Computed values

tetragonal Sr$_{4}$As$_{2}$O in #139, mobile holes (h⁺) by r2SCAN with spin–orbit coupling -> Seebeck coefficient at 300 K (doping 1e+18 per cm³) 552 μV/K, Seebeck coefficient at 300 K (doping 1e+19 per cm³) 355 μV/K, Seebeck coefficient at 300 K (doping 1e+20 per cm³) 168 μV/K, Seebeck coefficient at 300 K (doping 1e+21 per cm³) 48 μV/K
hexagonal La$_{10}$Sn$_{3}$Bi$_{3}$ in #189 by DFT (r2SCAN) -> plasma frequency 1.82 eV, rms Fermi velocity 2.71 ×10⁵ m/s, resistivity times mean free path 50.1 ×10⁻¹⁶ Ω m², lowest plasma frequency 1.50 eV, highest plasma frequency 2.33 eV, resistivity times mean free path along best axis 35.6 ×10⁻¹⁶ Ω m²
tetragonal CaPd$_{2}$O$_{4}$ in #88, neutral calcium antisite on the palladium site, periodic cell with 28 atoms by MS2 -> density of states within about 0.4 eV of the Fermi level 0.772 states/eV per atom
tetragonal In$_{3}$IBr$_{2}$ in #139 by r2SCAN+rVV10 -> nearest neighbours (In–Br) 3.27 Å, nearest neighbours (In–I) 3.34 Å